First-principles data

Crystal & Method & Remark & Allen–Feldman (AF) thermal conductivity at T = 300 K [W/m-K] & α(300 K) [mm²/s] \\
\hline
amorphous Hf$_{0.62}$Zr$_{0.33}$La$_{0.05}$O$_{1.975}$ & r2SCAN+rVV10 & a learned potential made the glass; this method failed its lab check; its conductivities tend to be low & 0.891 & 0.351 \\
amorphous H-Si-N-C (22 at.% Si, 21 at.% N and 18 at.% C, balance H, density 2.007 g/cm³) & r2SCAN+rVV10 & a learned potential made the glass; this method failed its lab check; its conductivities tend to be low & 0.728 & 0.389 \\
amorphous Hf67Al18La15 oxide & r2SCAN+rVV10 & a learned potential made the glass; this method failed its lab check; its conductivities tend to be low & 0.806 & 0.330 \\
amorphous Si$_{0.81}$Li$_{0.12}$B$_{0.07}$O$_{1.785}$ & r2SCAN+rVV10 & a learned potential made the glass; this method failed its lab check; its conductivities tend to be low & 0.936 & 0.535 \\
amorphous Zn65In25Ga10 oxide & r2SCAN+rVV10 & a learned potential made the glass; this method failed its lab check; its conductivities tend to be low & 0.773 & 0.291 \\
amorphous Pb48Te52 oxide & r2SCAN+rVV10 & a learned potential made the glass; this method failed its lab check; its conductivities tend to be low & 0.349 & 0.191 \\
amorphous Ge$_{0.84}$Al$_{0.16}$O$_{1.92}$ & r2SCAN+rVV10 & a learned potential made the glass; this method failed its lab check; its conductivities tend to be low & 0.623 & 0.324 \\
amorphous Zn$_{0.49}$Mg$_{0.26}$Al$_{0.18}$Ga$_{0.07}$O$_{1.125}$ & r2SCAN+rVV10 & a learned potential made the glass; this method failed its lab check; its conductivities tend to be low & 0.906 & 0.340 \\
amorphous Ge$_{0.34}$Sb$_{0.31}$Te$_{0.35}$ & r2SCAN+rVV10 & a learned potential made the glass; this method failed its lab check; its conductivities tend to be low & 0.159 & 0.124 \\
amorphous Hf$_{0.47}$Zr$_{0.28}$Ta$_{0.13}$Al$_{0.12}$O$_{2.005}$ & r2SCAN+rVV10 & a learned potential made the glass; this method failed its lab check; its conductivities tend to be low & 0.847 & 0.340 \\
amorphous SiAlO$_x$N$_y$ (Si:Al = 59:41, O:N = 53:47) & r2SCAN+rVV10 & a learned potential made the glass; this method failed its lab check; its conductivities tend to be low & 1.30 & 0.604 \\
amorphous In$_{0.45}$Sn$_{0.4}$W$_{0.15}$O$_{1.925}$ & r2SCAN+rVV10 & a learned potential made the glass; this method failed its lab check; its conductivities tend to be low & 0.705 & 0.295 \\
amorphous Al$_{0.37}$Si$_{0.34}$La$_{0.29}$O$_{1.67}$ & r2SCAN+rVV10 & a learned potential made the glass; this method failed its lab check; its conductivities tend to be low & 0.772 & 0.366 \\
amorphous Ge$_{0.23}$Sb$_{0.18}$Te$_{0.48}$Se$_{0.11}$ & r2SCAN+rVV10 & a learned potential made the glass; this method failed its lab check; its conductivities tend to be low & 0.145 & 0.119 \\
amorphous Si$_{0.44}$B$_{0.37}$P$_{0.19}$O$_{1.91}$ & r2SCAN+rVV10 & a learned potential made the glass; this method failed its lab check; its conductivities tend to be low & 0.685 & 0.418 \\
amorphous AlHfO$_x$N$_y$ (Al:Hf = 56:44, O:N = 87:13) & r2SCAN+rVV10 & a learned potential made the glass; this method failed its lab check; its conductivities tend to be low & 0.895 & 0.358 \\
amorphous HfLuO$_x$N$_y$ (Hf:Lu = 80:20, O:N = 50:50) & r2SCAN+rVV10 & a learned potential made the glass; this method failed its lab check; its conductivities tend to be low & 0.776 & 0.322 \\
amorphous Sb45Ag5Se50 & r2SCAN+rVV10 & a learned potential made the glass; this method failed its lab check; its conductivities tend to be low & 0.169 & 0.127 \\
amorphous Y$_{0.86}$La$_{0.08}$Al$_{0.06}$O$_{1.5}$ & r2SCAN+rVV10 & a learned potential made the glass; this method failed its lab check; its conductivities tend to be low & 0.896 & 0.390 \\
amorphous Si-H (9 at.% H, balance Si, density 2.364 g/cm³) & r2SCAN+rVV10 & a learned potential made the glass; this method failed its lab check; its conductivities tend to be low & 0.712 & 0.405 \\
melt-quenched amorphous Hf–Al–La–Zr–O (16.5 at.% Hf, 9.3 at.% Al, 5.4 at.% La, 4.7 at.% Zr and 64.2 at.% O) & r2SCAN+rVV10 & a learned potential made the glass; this method failed its lab check; its conductivities tend to be low & 0.815 & 0.333 \\
amorphous Sb$_{0.21}$Te$_{0.18}$S$_{0.61}$ & r2SCAN+rVV10 & a learned potential made the glass; this method failed its lab check; its conductivities tend to be low & 0.171 & 0.127 \\
amorphous Hf71Al29 oxynitride with 10% N & r2SCAN+rVV10 & a learned potential made the glass; this method failed its lab check; its conductivities tend to be low & 0.858 & 0.334 \\
amorphous In$_{0.78}$Al$_{0.13}$Mg$_{0.09}$O$_{1.455}$ & r2SCAN+rVV10 & a learned potential made the glass; this method failed its lab check; its conductivities tend to be low & 0.756 & 0.306 \\